Simulation summary

Within r2SCAN+rVV10, Y2Ag3Sb3 [R3c] is found to have a volume of the unit cell (hexagonal axes) of 1216 Å³ and a number of formula units Z of 6.